First-principles data

Formula & Space group & Functional & Volume [Å³ per atom] \\
\hline
MnS3 & No. 11 & DFT (PBE) & 22 \\
Sc3HfSe5 & No. 8 & r2SCAN+rVV10 & 22 \\